Computed values

| crystal | space group | system | functional | remark | result |
|---|---|---|---|---|---|
| trigonal TlInSnBr6 | P312 | - | r²SCAN+rVV10 shifted to the HSE06 gap | - | refractive index at 589 nm (E ⊥ c) 2.20; index of refraction along c at a wavelength of 589 nm 2.16 |
| hexagonal LaLiO2 | P63/mmc | - | HISS | - | mean atomic volume 18 Å³/atom |
| film of palladium(001) on baddeleyite-structured hafnium oxide (111) | - | - | r²SCAN+rVV10 | this method failed a lab check: a work of adhesion's change between two substrates | W_sep 1.33 J m⁻²; interfacial work of adhesion (bounded above by 2γ of the metal) 1.33 J m⁻²; θ_c 112 deg |
| amorphous alumina/thallium interface | - | - | r2SCAN | a learned potential made the glass; this method failed a lab check: effective work function on HfO₂ | effective workfunction Φ_eff 3.776 eV |
| CuGeSe3 | P21/m | - | r²SCAN+rVV10 | - | imaginary part of the dielectric constant due to interband transitions at 3 eV 5.5; imaginary part of the dielectric constant due to interband transitions at 5 eV 7.6 |
| cubic ThRhBi | F-43m | - | r²SCAN+rVV10 | - | elastic tensor component C11 205 GPa; elastic tensor component C12 71.1 GPa; elastic tensor component C44 35.4 GPa |
| monoclinic Sr2GdRuO6 | P21/c | at 300 K | r2SCAN | - | lattice thermal conductivity along the a axis 2.9 W m-1 K-1; b-axis lattice thermal conductivity 2.9 W m-1 K-1; κ_L along c 3.0 W m-1 K-1 |
| BaSi4O9 | P321 | (20-21) surface | r2SCAN | perhaps lowered by a distortion | surface energy per unit area 1.4 J m⁻² |